{"formula": "Tm₂Ni₁₂P₇", "sg": "P6̄", "xc": "r2SCAN", "elastic modulus c11 [GPa]": 309, "elastic modulus c12 [GPa]": 148, "elastic modulus c13 [GPa]": 130, "elastic modulus c33 [GPa]": 281, "elastic modulus c44 [GPa]": 73.8}
{"formula": "YPdZnGe₂", "sg": "I4̄m2", "xc": "r2SCAN", "elastic modulus c11 [GPa]": 173, "elastic modulus c12 [GPa]": 62.2, "elastic modulus c13 [GPa]": 80.6, "elastic modulus c33 [GPa]": 188, "elastic modulus c44 [GPa]": 54.6, "elastic modulus c66 [GPa]": 38.6}